Simulation summary

Compound & Space group & Method & C$_{44}$ [GPa] & Poisson's ratio (Voigt–Reuss–Hill average) & Polycrystalline longitudinal sound velocity [km s⁻¹] & Isotropic aggregate V$_{S}$ [km s⁻¹] & Debye temperature from elastic constants [K] \\
\hline
Mn2Co3Zn & P-3m1 & MACE-MPA-0 (machine-learned potential) & 70.64 & 0.283 & 5.756 & 3.167 & 461.5 \\
TaPt & P4/mmm & SevenNet-l3i5 (machine-learned potential) & 92.38 & 0.408 & 3.929 & 1.545 & 204.4 \\